- cubic La3AlO in No. 221: PBEsol density 6.22 g/cm³, states at Fermi level 0.56 per eV per atom
- monoclinic Y2MgGeO6 in No. 14: r2SCAN density 5.63 g/cm³, energy above competing phases -5 meV/atom, cohesive energy 6.23 eV/atom
- tetragonal Sr11Bi3N3Te2 in No. 123: r2SCAN+rVV10 density 5.36 g/cm³, energy above competing phases 64 meV/atom, cohesive energy 3.79 eV/atom, states at Fermi level 0.04 per eV per atom
- rhombohedral LiRh6B in No. 148: r2SCAN density 10.25 g/cm³, energy above competing phases 121 meV/atom, cohesive energy 5.16 eV/atom, states at Fermi level 1.26 per eV per atom
- hexagonal CeIr3Al2 in No. 191: PBE density 12.25 g/cm³, energy above competing phases 67 meV/atom, cohesive energy 6.35 eV/atom, states at Fermi level 1.07 per eV per atom
- EuTiO3 in Pm-3m: PBE density 6.80 g/cm³, cohesive energy 6.45 eV/atom, states at Fermi level 0.54 per eV per atom; vs measured: density 6.952 g/cm³ (perovskite type, X-ray cell volume)
- cubic Ba2InNbO6 (barium indium niobate) in No. 225: r2SCAN density 6.70 g/cm³, energy above competing phases -75 meV/atom, cohesive energy 5.90 eV/atom
- NiAs-type PtSb: PBEsol density 12.77 g/cm³, mean distance to the nearest neighbour 2.750 Å, lattice constant a 4.174 Å, lattice constant c 5.461 Å, mean distance from the Sb site to its 6 nearest neighbours 2.770 Å; vs measured: a = 4.13 Å (NiAs type, X-ray diffraction)